Computed values

Formula; Space group; Method; N(E_F) with SOC [per eV per atom]
BaAu10In; Pmmm; DFT-r2SCAN; 0.35